Calculated properties

Crystal  Symmetry  Functional  Remark  Result
AgPb₂Br₅  C2/c  GGA-PBE  -  magnetic moment 0.00 μB per formula unit
Fe3CoAu2  P3m1  GGA-PBE  another spin order may be lower  net magnetic moment per f.u. 9.71 μB
NaLiHgGeSe₄  I-4  r2SCAN+rVV10  -  net magnetic moment per f.u. 0.00 μB
KLi₂ThP₂  P-3m1  r2SCAN+rVV10  -  net magnetic moment 0.00 μB per formula unit
Li5Al4  P-3m1  r2SCAN meta-GGA  -  magnetic moment 0.00 μB per formula unit
Ta₂O₃F₄  P4/m  r2SCAN meta-GGA  -  magnetic moment 0.00 μB/formula unit
AlMn  P4/mmm  r2SCAN+rVV10  not the ground state; doubtful: it relaxed to a cell whose proportions differ from the given one's by over 8%  total spin moment 0.00 μB per formula unit
CsRbNi12In14  P2/m  r2SCAN+rVV10  -  net magnetic moment per f.u. 0.00 μB
zinc-blende ZnS  F-43m  r2SCAN meta-GGA  -  net magnetic moment 0.00 μB per formula unit
Ti₄SnC₃  P6₃/mmc  r2SCAN+rVV10  -  net magnetic moment per f.u. 0.00 μB
Y₃AlS₆  Cmc2₁  r2SCAN+rVV10  -  magnetic moment 0.00 μB/formula unit
Sr₄As₂O  I4/mmm  r2SCAN meta-GGA  -  net moment 0.00 μB/formula unit
GdAg₂  I4/mmm  HSE06 hybrid DFT  other calculations of this phase find no net moment  net magnetic moment 7.23 μB/formula unit
KTaMoO₆  P3  r2SCAN meta-GGA  -  total magnetic moment 0.00 μB/formula unit
KLiPuS₃  Cmcm  r2SCAN meta-GGA  -  net moment 4.00 μB/formula unit
ZrTe5  Cmcm  r2SCAN+D4  -  net magnetic moment per f.u. 0.00 μB
YNiSi  P-6m2  r2SCAN meta-GGA  -  total spin moment per formula unit 0.00 μB
MnFeO3  Cc  r2SCANh  the magnetic order is undecided  net magnetic moment per f.u. 0.00 μB
CeHg₃  P6₃/mmc  PBEsol+SOC  other calculations of this phase find no net moment  magnetic moment per formula unit 0.77 μB
TiMn₂Pt₃  Cmmm  r2SCAN meta-GGA  not the ground state; doubtful  M_tot 7.95 μB per formula unit
Fe₆CoPt  P4/mmm  GGA-PBEsol  -  magnetic moment 18.07 μB per formula unit
Na₂Ra₃HgAs₂S₂  P-3m1  r2SCAN meta-GGA  -  total magnetic moment 0.00 μB per formula unit
NiAs-type CrTe  P6₃/mmc  GGA-PBEsol  -  magnetic moment 3.40 μB/formula unit
MgHg₄Te₅  I-4  r2SCAN meta-GGA  -  total magnetic moment 0.00 μB per formula unit